| crystal | symmetry | functional | result |
|---|---|---|---|
| monoclinic PbFe2I8 | C2/m | r2SCAN+U+rVV10 | average electron effective mass 8.50 m_0 |
| tetragonal Mg2ZnIn | P4/mmm | r2SCAN meta-GGA | resistivity–mean free path product along the worst axis 8.51 ×10⁻¹⁶ Ω m² |
| orthorhombic YSc2CuAl3Ge2 | Amm2 | r2SCAN meta-GGA | Re(ε) at 633 nm 1.8; Im(ε) at 633 nm 25 |
| Cu2Sb-type manganese aluminum germanide | - | r2SCAN meta-GGA | Fermi-level DOS projected onto Mn 3d orbitals (per eV per Mn atom) 0.60; Fermi-level DOS projected onto Al 3p orbitals (per eV per Al atom) 0.10; Fermi-level DOS projected onto Ge 4s orbitals (per eV per Ge atom) 0.020; Fermi-level DOS projected onto Ge 4p orbitals (per eV per Ge atom) 0.14 |